| crystal | space group | theory | remark | result |
|---|---|---|---|---|
| tetragonal V₂Cr₃ | I4/mmm, no. 139 | DFT (PBEsol) | - | unit cell volume (Z = 2) 117.6 Å³ |
| orthorhombic Ta₃NbAu₂ | Fmm2, no. 42 | MACE-MPA-0 (machine-learned potential) | doubtful: it relaxed to a cell whose proportions differ from the given one's by over 8% | unit cell volume 441.2 Å³; number of formula units Z 4 |
| trigonal CuGaOS | P3m1, no. 156 | MACE-MPA-0 (machine-learned potential) | - | unit cell volume (Z = 1) 62.00 Å³ |
| HfVZn2 | R3m | DFT (r2SCAN) | - | unit cell volume (hexagonal axes) 933.6 Å³; number of formula units Z 15 |